{"compound": "Ga(IO3)3 (gallium iodate)", "space_group": "No. 173", "system": "(10-10) facet, outermost layer O, subsurface O, I and O, from the bulk band edges", "method": "r2SCAN", "surface electron affinity [eV]": 4.6}
{"compound": "CuAlTeS", "space_group": "I212121", "system": "(101) surface, ending in Te over Al, from the bulk band edges", "method": "r2SCAN", "surface electron affinity [eV]": 3.9}
{"compound": "ordered AgGaTe0.5Se1.5", "space_group": "No. 5", "system": "(20-1) facet, outermost layer Ag, subsurface Se, from the bulk band edges", "method": "r2SCAN+rVV10", "surface electron affinity [eV]": 4.5}
{"compound": "half-Heusler TiIrSb", "space_group": "F-43m", "system": "(111) surface, ending in Ti over Ir, from the bulk band edges", "method": "HSE06", "surface electron affinity [eV]": 2.7}
{"compound": "TiTa3O6", "space_group": "No. 148", "system": "(21-34) facet, outermost layer TiTa3O6, subsurface TiTa3O6, from the bulk band edges", "method": "HSE06", "surface electron affinity [eV]": 2.8}
{"compound": "Sr3AlN3", "space_group": "No. 14", "system": "(10-1) facet, outermost layer 2 Sr, subsurface SrAl, from the bulk band edges", "method": "r2SCAN", "surface electron affinity [eV]": -0.5}
{"compound": "BaCaO2", "space_group": "Pnma", "system": "(001) surface, ending in O over Ca, from the bulk band edges", "method": "r2SCAN", "surface electron affinity [eV]": 1.9}
{"compound": "ordered In0.4Al0.6P", "space_group": "No. 160", "system": "(11-20) facet, 4.0 Å film", "method": "PBEsol+D3(BJ)", "surface electron affinity [eV]": 3.8}
{"compound": "CuSbS2", "space_group": "C2/c", "system": "(110) surface, 4.9 Å film", "method": "r2SCAN", "surface electron affinity [eV]": 4.2, "experimental value": "CuSbS2 (Pnma): surface electron affinity 3.43 eV (XPS)"}
{"compound": "NASICON-type calcium zirconium phosphate", "system": "(01-12) facet, outermost layer P, subsurface O, from the bulk band edges", "method": "r2SCAN", "surface electron affinity [eV]": 3.8}
{"compound": "CuAu-ordered GaSb0.5As0.5", "space_group": "No. 115", "system": "(001) facet, outermost layer a half-occupied layer of Ga, subsurface As, from the bulk band edges", "method": "HSE06", "surface electron affinity [eV]": 4.1}
{"compound": "Co3S4 (tricobalt tetrasulfide)", "space_group": "No. 227", "system": "(100) facet, outermost layer a half-occupied layer of Co, subsurface 2 S, from the bulk band edges", "method": "r2SCAN", "surface electron affinity [eV]": 5.3}
{"compound": "MgZnO2", "space_group": "P-4m2", "system": "(100) surface, 14.6 Å film", "method": "r2SCAN+D3(BJ)-ATM", "surface electron affinity [eV]": 3.4}
{"compound": "YAgS2", "system": "(001) film, about 12 Å thick (on the ordered crystal's own axes), with Te for the outermost S", "method": "OFR2", "electron affinity [eV]": 3.8}
{"compound": "Al2SSe2", "space_group": "No. 44", "system": "(100) facet, 11.4 Å film", "method": "PBEsol", "surface electron affinity [eV]": 4.1}
{"compound": "LiUO3", "space_group": "R3c", "system": "(11-20) surface, 8.1 Å film", "method": "HSE06", "surface electron affinity [eV]": 2.7}
{"compound": "Y2Mo3O12", "space_group": "Pba2", "system": "(100) surface, ending in O (out of 4 O) over O, half a plane of Y2Mo2O2, 3 O (out of 4 O) and O, from the bulk band edges", "method": "HSE06", "surface electron affinity [eV]": 3.5}
{"compound": "CdSO4 (cadmium sulfate)", "space_group": "No. 63", "system": "(110) facet, outermost layer a half-occupied layer of Cd, subsurface O, from the bulk band edges", "method": "r2SCAN", "surface electron affinity [eV]": 3.3}
{"compound": "AgCrSe2 (silver chromium diselenide)", "space_group": "No. 160", "system": "(10-14) facet, outermost layer a half-occupied layer of Ag, subsurface Se, from the bulk band edges", "method": "r2SCAN", "surface electron affinity [eV]": 4.4}
{"compound": "ordered In0.8Ga0.2P0.8Sb0.2", "space_group": "No. 44", "system": "(100) facet, 8.4 Å film", "method": "LDA", "surface electron affinity [eV]": 4.2}
{"compound": "In2GaAs2Sb", "space_group": "No. 119", "system": "(100) facet, 6.4 Å film", "method": "HSEsol", "surface electron affinity [eV]": 4.5}
{"compound": "Sc2InN3", "space_group": "No. 59", "system": "(010) facet, 9.1 Å film", "method": "PBEsol", "surface electron affinity [eV]": 3.0}
{"compound": "K2CdSb(SH)S3", "space_group": "P-1", "system": "(011) surface, ending in K over SH and S, from the bulk band edges", "method": "HSE06", "surface electron affinity [eV]": 1.2}
{"compound": "Ba2Ge", "space_group": "No. 62", "system": "(100) facet, outermost layer Ba, subsurface Ba and 2 Ge, from the bulk band edges", "method": "HSE06", "remark": "The ionisation energy lies outside the usual range, so it may be wrong", "surface electron affinity [eV]": 1.6}
{"compound": "cubic cesium germanium bromide", "space_group": "No. 221", "system": "(310) facet, outermost layer a half-occupied layer of Br, subsurface CsGeBr, from the bulk band edges", "method": "r2SCAN+rVV10", "surface electron affinity [eV]": 3.7}
{"compound": "B5P2AsSb2", "space_group": "No. 5", "system": "(100) facet, 15.3 Å film", "method": "HISS", "surface electron affinity [eV]": 4.3}
{"compound": "matlockite-type neodymium oxychloride", "system": "(103) facet, outermost layer Cl, subsurface NdO, from the bulk band edges", "method": "HSE06", "remark": "4f levels left out", "surface electron affinity [eV]": 1.1}
{"compound": "InAl2P2As", "space_group": "No. 8", "system": "(010) facet, 10.0 Å film", "method": "HSE06", "surface electron affinity [eV]": 4.2}
{"compound": "chalcopyrite copper gallium sulfide", "system": "(110) facet, outermost layer CuGaS2, subsurface CuGaS2, from the bulk band edges", "method": "HSE06", "surface electron affinity [eV]": 3.9}
{"compound": "Y5GaS9", "space_group": "No. 2", "system": "(010) facet, outermost layer a half-occupied layer of S, subsurface S, from the bulk band edges", "method": "HSE06", "surface electron affinity [eV]": 4.6}
{"compound": "C9H11ClCuN6", "space_group": "No. 31", "system": "(100) facet, outermost layer CuC3N2H3Cl, subsurface H, from the bulk band edges", "method": "r2SCAN+rVV10", "surface electron affinity [eV]": 4.5}
{"compound": "Ag3MnSc3S8", "space_group": "No. 166", "system": "(0001) facet, outermost layer a half-occupied layer of Ag, subsurface 4 S, from the bulk band edges", "method": "HSE06", "surface electron affinity [eV]": 4.1}